Compound & Space group & Case & Functional & Result \\
\hline
Y3CoZn2 & P4/mmm & - & WC & spin polarization near the Fermi level -10.31 %; largest atomic spin magnetic moment 0.785 Bohr magnetons \\
CoRh & Amm2 & on the lattice of FeCo & DFT (PBEsol) & spin polarization near the Fermi level 20.07 % \\
tetragonal ordered Cd$_{0.875}$Zn$_{0.125}$O & P4/mmm, #123 & Cu replacing Cd (site 3 of 4), 1 in 14 & DFT (PBEsol) & spin polarization near the Fermi level -36.52 % \\
cubic VKCs$_2$Br$_6$ & Fm$\bar{3}$m, #225 & spins ferromagnetic & r2SCAN meta-GGA & spin polarization near the Fermi level 99.96 %; largest atomic spin magnetic moment 1.963 Bohr magnetons \\
Fr2CuF5 & P4/mmm & - & mBEEF & spin polarization near the Fermi level 70.59 %; largest atomic spin magnetic moment 1.105 Bohr magnetons \\